Computed values

NiMg2Tl3F9 (space group P-3m1, No. 164) / r2SCAN+U / avg. spin mag. moment per Ni (own + induced): 2 Bohr magnetons
EuCuSeF (space group P4/nmm) / r2SCAN / on-site magnetic moment m_Eu: 6.74 Bohr magnetons
Zr3As (space group P4_2/n, No. 86) / r2SCAN / average net Bader charge per Zr atom: 0.66 e / average net Bader charge per As atom: -1.97 e
NiFe3 (space group Cmmm, No. 65) / r2SCAN / calculated bandgap energy: 0.00 eV
Ta6CrOsRu4 (space group Immm) / PBEsol / formation energy from the elements: -0.28 eV per atom
UAu2In (space group Fm-3m) / r2SCAN (remark: metallic, and in good metals electrons carry most of the heat) / ratio of bulk to shear moduli (K/G): 4.30 / longitudinal wave speed c_L: 3.07 km s⁻¹ / transverse speed of sound: 1.29 km s⁻¹ / v_m: 1.46 km s⁻¹ / Debye temperature θ_D: 156 K / minimal lattice thermal conductivity (k_min): 0.40 W/(m K)
Ag4PtY5 (space group P4/mmm, No. 123) / r2SCAN / absorptive part of the interband relative permittivity at 0.5 eV: 63 / absorptive part of the interband relative permittivity at 0.75 eV: 42 / absorptive part of the interband relative permittivity at 1 eV: 19 / absorptive part of the interband relative permittivity at 1.25 eV: 11 / absorptive part of the interband relative permittivity at 1.5 eV: 6.3 / absorptive part of the interband relative permittivity at 2 eV: 5.5
TeSe4 (space group Cc) / r2SCAN+D4 / exfoliation energy: 13.8 meV/Å² / E_exf (no vdW term): 3.5 meV/Å²
CoTi5N6 (space group C2/m) / r2SCAN / largest sphere-integrated spin magnetic moment: 2.13 Bohr magnetons
NaRb2NF6 (space group Fm-3m, No. 225) / SCAN+rVV10 / mean atomic volume: 13.5 Å^3/atom
Ca2Co2RhIr2B4 (space group Fmmm) / r2SCAN / bare conduction-electron plasma energy E_p: 3.13 eV / lowest of the three principal unscreened plasma energies: 2.90 eV / energy of the lowest plasmon mode: 17.15 eV / solar absorptivity of the opaque material: 48 % / visible light transmittance of a 10 nm film: 29 % / energy width ΔE of the hyperbolic window: 0.00 eV
CaSn2S3 (space group I4/mmm), holes / r2SCAN with spin–orbit coupling (remark: The undoped crystal's own electrons and holes change the coefficient by 10 μV/K or more up to 10¹⁹ per cm³ at 600 K and up to 10¹⁹ at 900 K, and the second set's often at heavier doping and lower temperature too. Those values hang on the gap, and on giving electrons and holes the same relaxation time. r2SCAN usually makes a gap too narrow. HSE06 gives these bands a gap of 0.47 eV) / S (900 K, doping 1e+18 cm⁻³): 82 uV/K / S (900 K, doping 1e+19 cm⁻³): 180 uV/K / S (900 K, doping 1e+20 cm⁻³): 165 uV/K / S (900 K, doping 1e+21 cm⁻³): 65 uV/K
Bi4PbCd3Cu4 (space group P-43m, No. 215) / r2SCAN / mass per unit volume: 9.658 g/cm^3 / mean NN distance: 2.818 Å / unit-cell parameter a: 6.550 Å / mean Pb-site bond distance (CN = 4): 2.892 Å
BaMg3C4O12 (space group R32, No. 155), O monovacancy (VO), Wyckoff site 18f, x = 0.01, y = 0.22, z = 0.2, optimal growth conditions for forming this defect / r2SCAN with HSE06 band edges (remark: further charges may be stable) / ΔE_f(q = +2) with the Fermi energy at the VBM: -2.92 eV / ΔE_f(q = +1) with the Fermi energy at the VBM: -0.05 eV / ΔE_f(q = 0) with the Fermi energy at the VBM: 2.20 eV / ΔE_f(q = -1) with the Fermi energy at the VBM: 7.63 eV
CaCu5-type Co5La(10-11) (space group P6/mmm, No. 191), top layer a half-occupied layer of Co, then Co and LaCo2 / r2SCAN / atom-projected moment m of the Co atoms closest to the surface: 2.01 Bohr magnetons
FeZr on amorphous HfO2 / r2SCAN (remark: a learned potential made the glass) / work function of the metal surface exposed by separating the interface: 3.348 eV / unrelaxed interfacial separation energy per unit area: 3.445 J/m^2
AuCuRb2S2 (space group C2/m, No. 12) / r2SCAN+rVV10 / conduction-band effective mass: 0.36 m_e
Pm-3m YB6(110) on I-42d AgGaS2(101) / r2SCAN+rVV10 / shortest film–substrate distance: 1.86 Å / dipole potential step across the interface: 0.560 eV
YScO4 (space group Cm, No. 8), C atom occupying an O lattice site (CO), at (0.78, 0, 0.66), Wyckoff 2a / HSE06 (remark: further charges may be stable) / charge-state transition level (+2/0) referenced to the VBM: 3.17 eV / charge-state transition level (+2/0) under the CBM: 2.28 eV / charge-state transition level (0/-1) referenced to the VBM: 3.84 eV / charge-state transition level (0/-1) under the CBM: 1.61 eV / charge-state transition level (-1/-2) referenced to the VBM: 3.99 eV / charge-state transition level (-1/-2) under the CBM: 1.46 eV
PbGa2UCl8 (space group P2/m) / r2SCAN+rVV10 shifted to the HSE06 gap / static index of refraction (electronic only): 1.91 / electronic dielectric constant: 3.66 / 589 nm refractive index: 1.98 / optical birefringence (λ → ∞): 0.123 / refractive-index anisotropy at 589 nm: 0.151 / optical absorption edge at 1 μm⁻¹ (direct transitions only): 2.99 eV
ZrIr2Ge (space group Cmcm, No. 63) / r2SCAN / absorptive part of the interband relative permittivity at 0.5 eV: 49 / absorptive part of the interband relative permittivity at 0.75 eV: 40 / absorptive part of the interband relative permittivity at 1 eV: 30 / absorptive part of the interband relative permittivity at 1.25 eV: 24 / absorptive part of the interband relative permittivity at 1.5 eV: 23 / absorptive part of the interband relative permittivity at 2 eV: 23
AgMgPO4 (space group I-4) / r2SCAN / max. EO coefficient r_ij: 3.18 pm/V / largest EO figure of merit n³r: 13.6 pm/V / largest electro-optic n³r normalised to the permittivity along the field: 2.27 pm/V
YCaSbS (space group R3m, No. 160) / HSE06 (remark: doubtful: it includes the strain energy of another functional's geometry) / formation energy from the elements: -1.72 eV per atom
Ca3Rh4Sn4 (space group I-43m) / r2SCAN / main component V_zz of the EFG tensor at Ca: -5.34 ×10²¹ V/m² / η_Q(Ca): 0.00 / magnitude of the Ca quadrupole coupling constant: 5.27 MHz / frequency of the uppermost Ca NQR line: 1.13 MHz / main component V_zz of the EFG tensor at Rh: -2.71 ×10²¹ V/m² / η_Q(Rh): 0.00
SbSe (space group P-3m1), on the lattice of SbS / HSE06+D3(BJ) (remark: without LO-TO splitting) / highest Γ-point phonon frequency: 229 1/cm
ZnHg2BeTe4 (space group R3m, No. 160) / HSE06 / mass per unit volume: 6.739 g/cm^3 / mean NN distance: 2.626 Å / unit-cell parameter a: 4.400 Å / c lattice constant: 43.47 Å / mean Be-site bond distance (CN = 4): 2.575 Å
K2NiF4-type FeSr2O4 / r2SCAN+U (remark: has imaginary modes) / most negative vibrational frequency of the lattice: -368 1/cm
In2BP3O12 (space group P6_3/m, No. 176), p-type carriers / HSE06 with spin–orbit coupling (remark: The holes are so heavy that they may hop rather than move in bands, which the calculation assumes) / S (900 K, doping 1e+18 cm⁻³): 870 uV/K / S (900 K, doping 1e+19 cm⁻³): 672 uV/K / S (900 K, doping 1e+20 cm⁻³): 473 uV/K / S (900 K, doping 1e+21 cm⁻³): 276 uV/K
Pd2ErSi2 (space group I4/mmm, No. 139) / r2SCAN / resistivity–mean free path product along the worst axis: 14.5 ×10⁻¹⁶ Ω m²
Cu2MnCr2WSr3 (space group P-3m1, No. 164) / r2SCAN / mean atomic volume: 26.5 Å^3/atom
NbNi3Se5 (space group C2/m) / r2SCAN+rVV10 / total magnetic moment per atom: 0.00 μB/atom
ordered ZrSe0.75Te1.25 (space group Pm, No. 6), isolated sheet, 1 ML / r2SCAN+D3(BJ) / energy of cleavage: 0.35 J/m^2